First-principles data

formula	symmetry	system	functional	electronic DOS in a window of about ±0.2 eV centered on the Fermi energy [states/eV per atom]
hexagonal CaInSi	P63/mmc, No. 194	at 2 GPa	HSE06	0.299